Simulation summary

La6Pt2C (P21/c)
functional: r²SCAN
saturation magnetization: 0.021 T
electron spin polarisation at εF: -1 %